formula; symmetry; functional; ΔH_f [eV atom⁻¹]
rhombohedral Fe4Co3; R3m; r2SCAN; -0.14